Computed values

crystal & space group & functional & result \\
\hline
CaSi(BO3)2 & R-3 & r2SCAN & conduction-band density-of-states effective mass 2.2 m₀; effective DOS N$_{c}$ (T = 300 K) 8e+19 per cm³; CB1–CB2 separation 0.79 eV; m$_{h}$* 4.1 m₀; effective hole mass for density of states calculations 15 m₀; effective density of states for holes at T = 300 K 1.5e+21 per cm³ \\
orthorhombic SrSe$_{3}$ & Aea2, orthorhombic & r²SCAN+rVV10 & conduction-band density-of-states effective mass 0.47 m₀; effective DOS N$_{c}$ (T = 300 K) 8e+18 per cm³; CB1–CB2 separation 0.13 eV; m$_{h}$* 0.61 m₀; effective hole mass for density of states calculations 0.62 m₀; effective density of states for holes at T = 300 K 1.2e+19 per cm³ \\
monoclinic Na$_{2}$Sc$_{2}$VO$_{6}$ & C2/m, monoclinic & r²SCAN+U & conduction-band density-of-states effective mass 10 m₀; effective DOS N$_{c}$ (T = 300 K) 7.9e+20 per cm³; ΔE to next CB (same spin) 0.00 eV; E$_{CBM}$(opposite spin) − E$_{CBM}$ 0.69 eV; m$_{h}$* 10 m₀; effective hole mass for density of states calculations 9.2 m₀ \\
monoclinic CsLiSO$_{4}$ & - & r2SCAN & conduction-band density-of-states effective mass 0.54 m₀; effective DOS N$_{c}$ (T = 300 K) 9.8e+18 per cm³; CB1–CB2 separation 0.92 eV; m$_{h}$* 15 m₀; effective hole mass for density of states calculations 14 m₀; effective density of states for holes at T = 300 K 1.3e+21 per cm³ \\
tetragonal CaMgZn$_{2}$O$_{4}$ & I$\bar{4}$2m, tetragonal & r2SCAN & conduction-band density-of-states effective mass 0.31 m₀; effective DOS N$_{c}$ (T = 300 K) 4.4e+18 per cm³; CB1–CB2 separation 3.24 eV; m$_{h}$* 2.3 m₀; effective hole mass for density of states calculations 3.9 m₀; effective density of states for holes at T = 300 K 1.9e+20 per cm³ \\
tetragonal Ba$_{2}$Ga$_{3}$Te$_{6}$O$_{16}$F$_{5}$ & P4/mbm, tetragonal & r2SCAN & conduction-band density-of-states effective mass 1.3 m₀; effective DOS N$_{c}$ (T = 300 K) 3.6e+19 per cm³; CB1–CB2 separation 0.32 eV; m$_{h}$* 4.4 m₀; effective hole mass for density of states calculations 12 m₀; effective density of states for holes at T = 300 K 1e+21 per cm³ \\
hexagonal MgS & P6$_{3}$mc, hexagonal & r2SCAN & conduction-band density-of-states effective mass 0.28 m₀; effective DOS N$_{c}$ (T = 300 K) 3.7e+18 per cm³; CB1–CB2 separation 0.54 eV; m$_{h}$* 2.3 m₀; effective hole mass for density of states calculations 3.3 m₀; effective density of states for holes at T = 300 K 1.5e+20 per cm³ \\
monoclinic RbReO$_{3}$S & P2$_{1}$/c, monoclinic & r2SCAN & conduction-band density-of-states effective mass 5.8 m₀; effective DOS N$_{c}$ (T = 300 K) 3.5e+20 per cm³; CB1–CB2 separation 0.00 eV; m$_{h}$* 4.6 m₀; effective hole mass for density of states calculations 11 m₀; effective density of states for holes at T = 300 K 9.6e+20 per cm³ \\
orthorhombic Cs$_{5}$TcO$_{4}$Cl$_{2}$ & Amm2, orthorhombic & r²SCAN+rVV10 & conduction-band density-of-states effective mass 2.5 m₀; effective DOS N$_{c}$ (T = 300 K) 9.9e+19 per cm³; ΔE to next CB (same spin) 0.02 eV; m$_{h}$* 35 m₀; effective hole mass for density of states calculations 13 m₀; effective density of states for holes at T = 300 K 1.1e+21 per cm³ \\
monoclinic Ce$_{2}$I$_{3}$Cl$_{2}$ & C2/m, monoclinic & r²SCAN+U & conduction-band density-of-states effective mass 19 m₀; effective DOS N$_{c}$ (T = 300 K) 2.1e+21 per cm³; ΔE to next CB (same spin) 0.20 eV; m$_{h}$* 35 m₀; effective hole mass for density of states calculations 16 m₀; effective density of states for holes at T = 300 K 1.6e+21 per cm³ \\
Na2BiInBr6 & R3 & r²SCAN+rVV10 & conduction-band density-of-states effective mass 6.6 m₀; effective DOS N$_{c}$ (T = 300 K) 4.2e+20 per cm³; CB1–CB2 separation 0.00 eV; m$_{h}$* 1.2 m₀; effective hole mass for density of states calculations 1.1 m₀; effective density of states for holes at T = 300 K 2.9e+19 per cm³ \\
KEuPS4 & P21/m & r²SCAN+rVV10 & conduction-band density-of-states effective mass 0.90 m₀; effective DOS N$_{c}$ (T = 300 K) 2.1e+19 per cm³; ΔE to next CB (same spin) 0.31 eV; E$_{CBM}$(opposite spin) − E$_{CBM}$ 0.01 eV; effective hole mass for density of states calculations 16 m₀; effective density of states for holes at T = 300 K 1.6e+21 per cm³ \\
ScAsTe & Pnma & r2SCAN & conduction-band density-of-states effective mass 0.71 m₀; effective DOS N$_{c}$ (T = 300 K) 1.5e+19 per cm³; CB1–CB2 separation 0.00 eV; m$_{h}$* 0.39 m₀; effective hole mass for density of states calculations 1.1 m₀; effective density of states for holes at T = 300 K 3e+19 per cm³ \\
orthorhombic In$_{2}$SnMoO$_{8}$ & Cmmm, orthorhombic & r2SCAN & conduction-band density-of-states effective mass 0.85 m₀; effective DOS N$_{c}$ (T = 300 K) 2e+19 per cm³; CB1–CB2 separation 1.35 eV; m$_{h}$* 2.0 m₀; effective hole mass for density of states calculations 1.9 m₀; effective density of states for holes at T = 300 K 6.7e+19 per cm³ \\
monoclinic SrCo$_{2}$(PO$_{4}$)$_{2}$·2H$_{2}$O & C2/m, monoclinic & r²SCAN+U & conduction-band density-of-states effective mass 34 m₀; effective DOS N$_{c}$ (T = 300 K) 4.9e+21 per cm³; ΔE to next CB (same spin) 0.00 eV; m$_{h}$* 4.7 m₀; effective hole mass for density of states calculations 6.1 m₀; effective density of states for holes at T = 300 K 3.8e+20 per cm³ \\
monoclinic K$_{2}$U$_{3}$TaO$_{12}$ & C2/m, monoclinic & r²SCAN+U & conduction-band density-of-states effective mass 22 m₀; effective DOS N$_{c}$ (T = 300 K) 2.7e+21 per cm³; ΔE to next CB (same spin) 0.00 eV; effective hole mass for density of states calculations 21 m₀; effective density of states for holes at T = 300 K 2.5e+21 per cm³; energy offset ΔE to the next same-spin valence band 0.93 eV \\
monoclinic RbCO$_{2}$N$_{5}$ & Cc, monoclinic & r2SCAN & conduction-band density-of-states effective mass 18 m₀; effective DOS N$_{c}$ (T = 300 K) 2e+21 per cm³; CB1–CB2 separation 0.00 eV; m$_{h}$* 40 m₀; effective hole mass for density of states calculations 27 m₀; effective density of states for holes at T = 300 K 3.6e+21 per cm³ \\
orthorhombic K$_{2}$CuP$_{2}$O$_{7}$ & Pnma, orthorhombic & r2SCAN & conduction-band density-of-states effective mass 18 m₀; effective DOS N$_{c}$ (T = 300 K) 1.9e+21 per cm³; ΔE to next CB (same spin) 0.00 eV; m$_{h}$* 39 m₀; effective hole mass for density of states calculations 15 m₀; effective density of states for holes at T = 300 K 1.4e+21 per cm³ \\
Nd3Si2S8Br & C2/c & r2SCAN & conduction-band density-of-states effective mass 2.7 m₀; effective DOS N$_{c}$ (T = 300 K) 1.1e+20 per cm³; CB1–CB2 separation 0.00 eV; m$_{h}$* 2.2 m₀; effective hole mass for density of states calculations 3.8 m₀; effective density of states for holes at T = 300 K 1.8e+20 per cm³ \\
tetragonal Li$_{2}$SrCu$_{2}$N$_{2}$ & I4$_{1}$/amd, tetragonal & r2SCAN & conduction-band density-of-states effective mass 1.1 m₀; effective DOS N$_{c}$ (T = 300 K) 2.8e+19 per cm³; CB1–CB2 separation 0.00 eV; m$_{h}$* 1.6 m₀; effective hole mass for density of states calculations 4.2 m₀; effective density of states for holes at T = 300 K 2.2e+20 per cm³ \\
monoclinic CsRbSiS$_{3}$ & C2/m, monoclinic & r²SCAN+rVV10 & conduction-band density-of-states effective mass 1.7 m₀; effective DOS N$_{c}$ (T = 300 K) 5.4e+19 per cm³; CB1–CB2 separation 0.53 eV; m$_{h}$* 6.1 m₀; effective hole mass for density of states calculations 9.5 m₀; effective density of states for holes at T = 300 K 7.3e+20 per cm³ \\
monoclinic C$_{12}$H$_{8}$N$_{6}$ & P2$_{1}$/c, monoclinic & r²SCAN+rVV10 & conduction-band density-of-states effective mass 4.9 m₀; effective DOS N$_{c}$ (T = 300 K) 2.7e+20 per cm³; CB1–CB2 separation 0.00 eV; m$_{h}$* 6.3 m₀; effective hole mass for density of states calculations 6.8 m₀; effective density of states for holes at T = 300 K 4.5e+20 per cm³ \\
Zn2MnTaO6 & P1 & r²SCAN+U & conduction-band density-of-states effective mass 2.5 m₀; effective DOS N$_{c}$ (T = 300 K) 1e+20 per cm³; ΔE to next CB (same spin) 1.62 eV; m$_{h}$* 1.8 m₀; effective hole mass for density of states calculations 2.2 m₀; effective density of states for holes at T = 300 K 8.2e+19 per cm³ \\
Ba2AgO2Cl & R-3m & r²SCAN+rVV10 & conduction-band density-of-states effective mass 3.0 m₀; effective DOS N$_{c}$ (T = 300 K) 1.3e+20 per cm³; CB1–CB2 separation 1.52 eV; m$_{h}$* 6.8 m₀; effective hole mass for density of states calculations 17 m₀; effective density of states for holes at T = 300 K 1.7e+21 per cm³ \\
hexagonal Ba$_{5}$Ru$_{2}$O$_{9}$Br$_{2}$ & P6$_{3}$/mmc, hexagonal & r2SCAN & conduction-band density-of-states effective mass 4.8 m₀; effective DOS N$_{c}$ (T = 300 K) 2.6e+20 per cm³; ΔE to next CB (same spin) 0.00 eV; m$_{h}$* 11 m₀; effective hole mass for density of states calculations 14 m₀; effective density of states for holes at T = 300 K 1.4e+21 per cm³ \\
C13H17BrN2O & P21 & r²SCAN+rVV10 & conduction-band density-of-states effective mass 4.3 m₀; effective DOS N$_{c}$ (T = 300 K) 2.2e+20 per cm³; CB1–CB2 separation 0.07 eV; m$_{h}$* 15 m₀; effective hole mass for density of states calculations 8.7 m₀; effective density of states for holes at T = 300 K 6.5e+20 per cm³ \\
triclinic C$_{6}$H$_{8}$GdNO$_{9}$S & P$\bar{1}$, triclinic & r²SCAN+rVV10 & conduction-band density-of-states effective mass 11 m₀; effective DOS N$_{c}$ (T = 300 K) 8.9e+20 per cm³; ΔE to next CB (same spin) 0.26 eV; E$_{CBM}$(opposite spin) − E$_{CBM}$ 0.01 eV; effective hole mass for density of states calculations 24 m₀; effective density of states for holes at T = 300 K 2.9e+21 per cm³ \\
tetragonal MgHgS$_{2}$ & I$\bar{4}$2d, tetragonal & r2SCAN & conduction-band density-of-states effective mass 0.22 m₀; effective DOS N$_{c}$ (T = 300 K) 2.5e+18 per cm³; CB1–CB2 separation 1.86 eV; m$_{h}$* 1.3 m₀; effective hole mass for density of states calculations 1.6 m₀; effective density of states for holes at T = 300 K 5.3e+19 per cm³ \\
triclinic C$_{10}$H$_{11}$ClO$_{2}$ & P$\bar{1}$, triclinic & r²SCAN+rVV10 & conduction-band density-of-states effective mass 4.8 m₀; effective DOS N$_{c}$ (T = 300 K) 2.6e+20 per cm³; CB1–CB2 separation 0.39 eV; m$_{h}$* 21 m₀; effective hole mass for density of states calculations 15 m₀; effective density of states for holes at T = 300 K 1.4e+21 per cm³ \\
rhombohedral KNa$_{2}$InF$_{6}$ & R3, rhombohedral & r2SCAN & conduction-band density-of-states effective mass 0.64 m₀; effective DOS N$_{c}$ (T = 300 K) 1.3e+19 per cm³; CB1–CB2 separation 4.54 eV; m$_{h}$* 48 m₀; effective hole mass for density of states calculations 45 m₀; effective density of states for holes at T = 300 K 7.7e+21 per cm³ \\
Co2(SO4)3 & Pbcn & r²SCAN+U & conduction-band density-of-states effective mass 10 m₀; effective DOS N$_{c}$ (T = 300 K) 7.9e+20 per cm³; ΔE to next CB (same spin) 0.00 eV; m$_{h}$* 6.3 m₀; effective hole mass for density of states calculations 4.6 m₀; effective density of states for holes at T = 300 K 2.5e+20 per cm³ \\
orthorhombic Li$_{2}$PbTiO$_{4}$ & Pmn2$_{1}$, orthorhombic & r2SCAN & conduction-band density-of-states effective mass 1.7 m₀; effective DOS N$_{c}$ (T = 300 K) 5.6e+19 per cm³; CB1–CB2 separation 0.00 eV; m$_{h}$* 1.6 m₀; effective hole mass for density of states calculations 6.6 m₀; effective density of states for holes at T = 300 K 4.2e+20 per cm³ \\